First-principles data

1. ditantalum nitride (space group P-31m), dilute Si solute: DFT-r2SCAN (remark: it replaces N) heat of solution at saturation 3.89 eV, change of volume 13.8 Å³ per solute atom
2. filled beta-manganese Mo3Co2N, dilute Rh solute: DFT-r2SCAN (remark: it replaces Co) heat of solution at saturation -0.22 eV, change of volume 2.7 Å³ per solute atom, solute moment 0.1 μB
3. Ir2Si (space group Pnma), dilute S solute: DFT-r2SCAN (remark: it replaces Si) heat of solution at saturation 2.41 eV, change of volume 2.0 Å³ per solute atom
4. β1-Cu3Al (space group Fm-3m), dilute Ti solute: DFT-r2SCAN (remark: it replaces Cu) heat of solution at saturation 0.60 eV, change of volume 6.5 Å³ per solute atom